Calculated properties

r2SCAN+U run on rhombohedral La2CoCrO6 (No. 148), at 600 K finished: lattice contribution to the thermal conductivity parallel to a = 2.0 W m-1 K-1, κ_L along b = 2.0 W m-1 K-1, κ_ph ∥ c = 2.3 W m-1 K-1